Simulation summary

| formula | symmetry | theory | result |
|---|---|---|---|
| hexagonal VIrNi intermetallic | P63/mmc | SevenNet-0 (machine-learned potential) | volume of the unit cell (6 atoms) 76.29 Å³ |
| tetragonal ordered KTa0.5Nb0.5O3 | I4mm | DFT (LDA) | volume of the unit cell (20 atoms) 246.8 Å³ |
| monoclinic Ga2Ge2O7 | C2/c | DFT (r2SCAN) | volume of the unit cell (44 atoms) 531.5 Å³ |
| IrSbTe | P213 | DFT (r2SCAN) | volume of the unit cell (Z = 4) 268.1 Å³; volume per atom 22.34 Å³ |
| Sm2Mn3Sb4S12 | C2/m | r2SCAN+D4 | volume of the unit cell (Z = 2) 910.1 Å³ |
| Mn2HfTiO6 | R3 | r2SCAN+U | volume of the unit cell (hexagonal axes) 341.1 Å³; number of formula units Z 3; volume per atom 11.37 Å³ |
| CrF3 | R-3c | DFT (PBE) | volume of the unit cell (hexagonal axes, 24 atoms) 301.2 Å³ |
| monoclinic TaPtSe3Te | Cm | r2SCAN+D3(BJ) | volume of the unit cell 282.4 Å³; number of formula units Z 2 |
| cubic ordered RbMg0.5Cd0.5F3 | Fm-3m | DFT (PBEsol) | volume of the unit cell (40 atoms) 603.6 Å³ |
| monoclinic Al2BN3 | C2 | DFT (r2SCAN) | volume of the unit cell 107.4 Å³; number of formula units Z 2 |
| Sb4O4TeS | Cmmm | DFT (LDA) | volume of the unit cell 333.8 Å³; number of formula units Z 2 |
| orthorhombic TaSbO5 | Amm2 | PET-MAD-S 1.6 (machine-learned potential) | volume of the unit cell 192.0 Å³; number of atoms in the cell 14 |
| rock-salt LaN | Fm-3m | PET-OMat-S (machine-learned potential) | volume of the unit cell (Z = 4) 149.6 Å³ |
| Mg2TiVIr2Zn2 | P-4m2 | SOGGA | volume of the unit cell (8 atoms) 115.2 Å³ |
| rhombohedral La2Rh3Cu intermetallic | R-3m | DFT (r2SCAN) | volume of the unit cell (hexagonal axes) 330.3 Å³; number of formula units Z 3; volume per atom 18.35 Å³ |
| Y3Co13B2 | P6/mmm | DFT (r2SCAN) | volume of the unit cell 230.2 Å³; number of formula units Z 1; volume per atom 12.79 Å³ |